{"formula": "bixbyite indium oxide", "sg": "No. 206", "xc": "r²SCAN", "static dielectric constant": 10.5}
{"formula": "Fm-3m YN(100) on F-43m Li2AgSb(100)", "xc": "r²SCAN+rVV10 with HSE06 band edges", "valence offset (film less substrate) [eV]": -0.80, "conduction offset (film less substrate) [eV]": -0.40}
{"formula": "MgSnAsP", "sg": "I212121", "xc": "DD-RSH-CAM", "theoretical band gap [eV]": 1.67}
{"formula": "NaLaVO4", "sg": "No. 129", "case": "-1.5% uniaxial strain along [001]", "xc": "r²SCAN", "remark": "not the ground state; without LO-TO splitting", "highest zone-center phonon [cm⁻¹]": 967}
{"formula": "AgGa3Al", "sg": "No. 186", "xc": "r²SCAN", "remark": "doubtful: it includes the strain energy of another functional's geometry", "formation energy [eV per atom]": 0.07}
{"formula": "(100) L12 triiron aluminide surface", "case": "terminated by 2 Fe, with FeAl beneath and, on the other side, FeAl-terminated, with 2 Fe beneath", "xc": "r²SCAN", "mean surface energy [J/m²]": 2.35, "mean tensile surface stress averaged over directions [N/m]": 2.1}
{"formula": "zirconium diselenide", "sg": "No. 11", "xc": "r²SCAN", "volume [Å³ per atom]": 23.6}
{"formula": "MnFe2PtNi4", "sg": "No. 38", "xc": "GGA-PBEsol", "formation energy [eV per atom]": -0.07}
{"formula": "BaPdAsO6", "sg": "No. 149", "xc": "r²SCAN", "sunlight absorbed by an opaque piece [%]": 82, "daylight through a 10 nm film [%]": 87, "width of hyperbolic range [eV]": 0.00, "mean interband ε2 from 800 to 2500 nm": 3.8}
{"formula": "K3Bi2PuSe6", "sg": "No. 12", "xc": "r²SCAN+rVV10", "site moments (Pu) [μB]": 4.84}
{"formula": "RuMoCN", "sg": "No. 38", "xc": "r²SCAN", "remark": "doubtful: the average over energy may be far from the value at the Fermi level itself, and can even change the other way", "density of states within about 0.2 eV of the Fermi level [states/eV per atom]": 0.442}
{"formula": "C5H6N2O5", "sg": "No. 2", "case": "at 6 GPa", "xc": "GW (G0W0 from r²SCAN)", "theoretical band gap [eV]": 4.51}
{"formula": "CaLaMg2Ag4", "sg": "No. 166", "xc": "r²SCAN", "electrons per atom (filled shells, La 5d)": 2.9, "band centre from the Fermi level (filled shells, La 5d) [eV]": -1.83, "electrons per atom (filled shells, La 4f)": 0.1, "band centre from the Fermi level (filled shells, La 4f) [eV]": -2.21, "electrons per atom (filled shells, Ag 4d)": 9.8, "band centre from the Fermi level (filled shells, Ag 4d) [eV]": -5.01}
{"formula": "Cu3NbTe2Se2", "sg": "No. 35", "xc": "r²SCAN+rVV10", "electron mass (along a) [m_e]": 0.75, "electron mass (along b) [m_e]": 1.1, "electron mass (along c) [m_e]": 1.5}
{"formula": "Sc5Ge3", "sg": "No. 193", "xc": "r²SCAN", "theoretical band gap [eV]": 0.00}
{"formula": "Mg14CdZnO16", "sg": "Pmmm", "case": "electrons", "xc": "HSE06 + spin-orbit coupling", "Seebeck coefficient at 900 K (doping 1e+18 per cm³) [μV/K]": -502, "Seebeck coefficient at 900 K (doping 1e+19 per cm³) [μV/K]": -306, "Seebeck coefficient at 900 K (doping 1e+20 per cm³) [μV/K]": -131}
{"formula": "monoclinic aluminum niobate", "case": "O vacancy, site 4i at 0.14 0 0.03", "xc": "r²SCAN with HSE06 band edges", "unpaired electrons (charge +2)": 0.00, "unpaired electrons (charge +1)": 1, "unpaired electrons (charge 0)": 0.00, "unpaired electrons (charge -1)": 1}
{"formula": "Sr3AgAl3Ge2", "sg": "No. 189", "xc": "r²SCAN", "states at the Fermi level [per eV per atom]": 0.21}
{"formula": "a-Hf–Al–O–N (21.9 at.% Hf, 16.5 at.% Al, 47.4 at.% O and 14.2 at.% N)", "xc": "r²SCAN", "remark": "a learned potential made the glass", "static dielectric constant": 16.524}
{"formula": "CuZn11Mo12O48", "sg": "P1", "xc": "r²SCAN+U", "nearest neighbours (Mo–O) [Å]": 1.72, "nearest neighbours (Cu–O) [Å]": 1.91, "nearest neighbours (Zn–O) [Å]": 1.93}
{"formula": "Nb12Sn3Sb", "sg": "No. 47", "xc": "r²SCAN", "electrons per atom (filled shells, Nb 4d)": 4.3, "band centre from the Fermi level (filled shells, Nb 4d) [eV]": -1.75, "electrons per atom (filled shells, Sn 5s)": 1.2, "band centre from the Fermi level (filled shells, Sn 5s) [eV]": -8.28, "electrons per atom (filled shells, Sn 5p)": 2.8, "band centre from the Fermi level (filled shells, Sn 5p) [eV]": -3.10}
{"formula": "Fm-3m Ir(100) on Pa-3 RuSe2(100)", "xc": "r²SCAN+rVV10", "shortest distance across [Å]": 2.40, "interface dipole [eV]": 1.11}
{"formula": "a-GeSiTe (atomic ratio Ge:Si:Te = 17:41:42)", "xc": "r²SCAN+rVV10", "remark": "a learned potential made the glass", "mean Born charge (Ge) [e]": 1.22, "mean Born charge (Si) [e]": 0.87, "mean Born charge (Te) [e]": -1.22}
{"formula": "Hf4AuZnC2", "sg": "No. 187", "case": "neutral Zn antisite on the Hf site (site 1 of 2), 32-atom cell", "xc": "OFR2", "density of states within about 0.4 eV of the Fermi level [states/eV per atom]": 0.579}